First-principles data

Compound	Space group	System	Functional	Remark	Result
CoFeMnAl	Fm-3m	random substitutional alloy	r2SCAN	The cell didn't keep the structure that is given, since it was strained by 4%, so its values are those of a distorted form	average magnitude of the local Co spin moment (atomic spheres) 1.34 μ_B; average magnitude of the local Fe spin moment (atomic spheres) 2.64 μ_B; average magnitude of the local Mn spin moment (atomic spheres) 3.19 μ_B; average magnitude of the local Al spin moment (atomic spheres) 0.12 μ_B
Y0.625Lu0.375VO3	Pnma	random substitutional alloy	r²SCAN+U	-	average magnitude of the local V spin moment (atomic spheres) 1.52 μ_B
Ag0.254Pd0.746	Fm-3m	random substitutional alloy	r2SCAN	-	average magnitude of the local Pd spin moment (atomic spheres) 0.26 μ_B
LaTi0.5Ga0.5O3	Pnma	random alloy	r²SCAN+U	-	average magnitude of the local Ti spin moment (atomic spheres) 0.65 μ_B